| crystal | space group | theory | remark | result |
|---|---|---|---|---|
| Ba8GaGe2 | C2/m, #12 | r²SCAN | - | conventional cell volume 945.1 Å³; number of atoms in the cell 22 |
| Cs4OI2 | I4/mmm | MS-PBEl | - | conventional cell volume 729.5 Å³; number of formula units Z 2; volume per atom 52.11 Å³ |
| Ba2Ni4Zn3Ga | P-4m2, #115 | PBEsol | - | conventional cell volume 182.5 Å³; number of atoms in the cell 10 |
| 1T-TiTe2 | P-3m1 | rev-vdW-DF2 | - | conventional cell volume (Z = 1) 79.43 Å³; volume per atom 26.48 Å³ |
| CoPd7 | Fm-3m, #225 | HSE12 | - | conventional cell volume 473.1 Å³; number of formula units Z 4 |
| ScHfN | P3m1 | r²SCAN | - | conventional cell volume (Z = 1) 47.19 Å³; volume per atom 15.73 Å³ |
| LiBaAs | P6_3/mmc, #194 | r2SCAN+rVV10 | - | conventional cell volume 161.8 Å³; number of formula units Z 2; volume per atom 26.97 Å³ |
| Ga2AlNSb2 | I-4m2, #119 | PET-MAD-S 1.6 (machine-learned potential) | - | conventional cell volume (12 atoms) 265.2 Å³ |
| Hf3In | Pm-3m, #221 | r²SCAN | - | conventional cell volume (4 atoms) 85.96 Å³; volume per atom 21.49 Å³ |
| chalcopyrite CdSnAs2 | I-42d | r2SCAN+rVV10 | - | conventional cell volume (16 atoms) 447.5 Å³ |
| InYAl2N4 | P-42m, #111 | PBEsol | - | conventional cell volume 106.3 Å³; number of atoms in the cell 8 |
| K2BiNpS4 | P2/m, #10 | r2SCAN+rVV10 | - | conventional cell volume 215.8 Å³; number of formula units Z 1; volume per atom 26.98 Å³ |
| Ti7Cr | I4/mmm, #139 | HSE12s | - | conventional cell volume 262.6 Å³; number of atoms in the cell 16; volume per atom 16.41 Å³ |
| Cd2SSe | P3m1 | PBE | - | conventional cell volume (4 atoms) 110.9 Å³ |
| SrCAs2 | R-3m, #166 | LDA | - | conventional cell volume (hexagonal axes, Z = 3) 381.2 Å³; volume per atom 31.77 Å³ |
| Pt10CuNi | Imm2, #44 | HSE06 | doubtful | conventional cell volume (Z = 2) 356.9 Å³; volume per atom 14.87 Å³ |
| SiGa | I-4m2, #119 | WC | - | conventional cell volume (Z = 2) 67.50 Å³ |
| Cd3HgSe3Te | Cm | r2SCAN+D3(BJ)-ATM | - | conventional cell volume (16 atoms) 481.8 Å³ |
| Cu2HgGeSe2Te2 | Amm2, #38 | r²SCAN | - | conventional cell volume 829.8 Å³; number of formula units Z 4 |
| HfZr4Se10 | R-3m, #166 | PBE | - | conventional cell volume (hexagonal axes) 1067 Å³; number of formula units Z 3; volume per atom 23.70 Å³ |
| Sc2CoSiN4 | P-6m2 | PBE | - | conventional cell volume (8 atoms) 93.00 Å³ |
| Au2Cu3 | I4/mmm, #139 | r²SCAN | - | conventional cell volume (Z = 2) 139.4 Å³; volume per atom 13.94 Å³ |
| LaAgSn | P6_3mc, #186 | PBE | - | conventional cell volume (6 atoms) 161.8 Å³ |
| CeCu2Si2 | I4/mmm, #139 | PBEsol | - | conventional cell volume 158.8 Å³; number of formula units Z 2 |